DFT results

According to SOGGA11, CuGe2SSe2 (P3m1, no. 156) has a volume of 18.2 Å³/atom.